Crystal, Space group, Method, Surface energy γ [J/m^2]
(001)-oriented Pd5Au2Ga surface, "I4/mmm, No. 139", r²SCAN, 1.49